Simulation summary

BiInTe (Pnma), temperature: 600, bands: hse06, carriers: electrons, doping: 19; strained cells' levels (r²SCAN, without spin-orbit coupling); electrons' deformation potential 2.1 eV
Mg2ZnTe3 (Cc); strained cells' levels (r²SCAN, without spin-orbit coupling); electrons' deformation potential 4.6 eV
InGa7N8 (Cm); strained cells' levels (r²SCAN, without spin-orbit coupling); electrons' deformation potential 5.9 eV